Computed values

ordered KCaI0.5Br2.5 (space group Amm2) | mBEEF | energy of mixing from KCaBr3 and KCaI3 in the Cmcm structure: 9.357 meV/atom